Computed values

Within r²SCAN+rVV10, SrAs4 (No. 92) is found to have an E_f of -0.5 eV per atom.
CaY2Pd (Cmcm) was studied in DFT (r2SCAN), where its Fermi-level DOS projected onto Ca 3d orbitals (per eV per Ca atom) equals 0.49, its Fermi-level DOS projected onto Y 4d orbitals (per eV per Y atom) equals 1.10 and its Fermi-level DOS projected onto Pd 4d orbitals (per eV per Pd atom) equals 0.093.
Al5CuS8 (No. 111) was studied in DFT (r2SCAN), where its magnetic moment per atom equals 0.0 μB/atom.
ScY3La4Te8 (No. 166) was studied in r²SCAN+rVV10, where its average Bader volume of La equals 25.0 Å^3, its average Bader volume of Y equals 17.1 Å^3, its average Bader volume of Sc equals 13.3 Å^3 and its average Bader volume of Te equals 41.0 Å^3.
CoCrMo (No. 74) was studied in DFT (r2SCAN), where its interband ε2 at 0.5 eV equals 103, its interband ε2 at 0.75 eV equals 77, its interband ε2 at 1 eV equals 59, its interband ε2 at 1.25 eV equals 52, its interband ε2 at 1.5 eV equals 52 and its interband ε2 at 2 eV equals 38.
Within HSE06 with spin–orbit coupling, MgBa2AsP (No. 36) is found to have an intrinsic Seebeck coefficient at 900 K with DOS scattering of -538 μV K⁻¹.
Within DFT (r2SCAN), petalite (AlLiSi4O10) is found to have an electron eff. mass (5° off the (100) normal) of 0.55 m0 and an electron effective mass perpendicular to that direction of 0.54 m0.
A C_O center in double perovskite WCa3O6 (site 4e at 0.26 0.73 0.43) was studied in r²SCAN with HSE06 band edges, where its number of unpaired electrons in the +4 charge state equals 0.00, its number of unpaired electrons in the +2 charge state equals 0.00, its number of unpaired electrons in the +1 charge state equals 1 and its number of unpaired electrons in the -2 charge state equals 0.00.
Within DFT (r2SCAN), AlTi (No. 141) is found to have a plasma energy of 2.89 eV, a root-mean-square Fermi velocity of 3.60 ×10⁵ m/s, an electrical resistivity times electron MFP of 22.6 ×10⁻¹⁶ Ω m², a minimum plasma energy ħω_p of 2.74 eV, a largest intraband plasma frequency of 3.19 eV and a product of resistivity and electron mean free path along the most favourable axis of 18.2 ×10⁻¹⁶ Ω m².
Within hybrid DFT (HSE06), a W_In center in In40O60 glass (mean over sites) (remark: this method missed its lab check; a learned potential made the glass; only 2 of 5 sites gave a value) is found to have a +2 → +3 charge transition level above the valence band top, atoms fixed in the relaxed structure of charge state +2 of 1.42 eV and a vertical trap depth below the conduction band edge for q = +2 → +3 of 0.73 eV.
BiZnBa2As (No. 11) (at 300 K) was studied in r²SCAN+rVV10, where its κ-weighted median phonon group velocity for transport along the least conductive direction equals 1.0 km s⁻¹ and its median phonon scattering time for heat-carrying modes in the direction of poorest heat conduction equals 15 ps.
Within r²SCAN+rVV10 with HSE06 band edges, GdNbO4(010) with a Ho(10-10) overlayer (remark: this method failed a lab check: a barrier's change between two metals on one substrate; 4f levels left out) is found to have an Ec − EF at the interface of 0.55 eV and an EF − Ev at the interface of 4.64 eV.
Within DFT (r2SCAN), HfCo4Pd (F-43m) is found to have a λ at the reflectance dip of 470 nm and a reflectivity at the dip wavelength of 52 %.
Within HSE06 with spin–orbit coupling, holes in TiSi2O6 (C2/c) is found to have a S (900 K, doping 1e+18 cm⁻³) of 794 μV K⁻¹, a S (900 K, doping 1e+19 cm⁻³) of 596 μV K⁻¹, a S (900 K, doping 1e+20 cm⁻³) of 398 μV K⁻¹ and a S (900 K, doping 1e+21 cm⁻³) of 205 μV K⁻¹.
A 2D sheet of PtSnTiSe6 (No. 149) (4 layers) was studied in HISS+SOC, where its surface electron affinity χ equals 5.1 eV.
Within hybrid DFT (HSE06), the (100) BaNiS2O8 surface (No. 12) (O termination above O, from the bulk band edges) is found to have a surface electron affinity χ of 3.1 eV.
Al3Fe (No. 136) was studied in DFT (r2SCAN), where its average Fe vibrational frequency ωav equals 274 1/cm and its average Al vibrational frequency ωav equals 280 1/cm.
Within DFT (r2SCAN), Zn2GeSiN4 (P21) is found to have a largest principal value of the r2SCAN BTE lattice thermal conductivity tensor at 300 K of 53.13 W m-1 K-1.
Within DFT (r2SCAN), a (101)-oriented surface of cuprostibite (Cu2Sb) (Sb termination above Cu) is found to have a surface energy of 0.9 J m⁻².
Within DFT (r2SCAN), Sn2ZnAuCa2 (No. 187) is found to have an E_f of -0.6 eV per atom.
Within DFT (r2SCAN), Heusler InPd2Lu is found to have an interband ε2 at 0.5 eV of 51, an interband ε2 at 0.75 eV of 23, an interband ε2 at 1 eV of 23, an interband ε2 at 1.25 eV of 27, an interband ε2 at 1.5 eV of 14 and an interband ε2 at 2 eV of 5.1.
BiZr3 (No. 123) was studied in DFT (r2SCAN), where its plasma energy equals 3.99 eV, its root-mean-square Fermi velocity equals 3.99 ×10⁵ m/s, its electrical resistivity times electron MFP equals 13.2 ×10⁻¹⁶ Ω m², its minimum plasma energy ħω_p equals 3.98 eV, its largest intraband plasma frequency equals 3.99 eV and its product of resistivity and electron mean free path along the most favourable axis equals 12.4 ×10⁻¹⁶ Ω m².
C11H19NO8 (P21) was studied in hybrid DFT (HSE06), where its theoretical smallest direct gap equals 4.74 eV and its theoretical band gap with SOC equals 4.72 eV.
The 99Ru Mössbauer effect in RuReV4 (No. 123) was studied in DFT (r2SCAN), where its Ru Mössbauer shift δ (w.r.t. Ru metal) equals 0.13 mm/s, its Ru quadrupole coupling constant equals -0.26 mm/s, its Vzz(Ru) equals -3.38 ×10²¹ V/m² and its (Vxx − Vyy)/Vzz at the Ru site equals 0.00.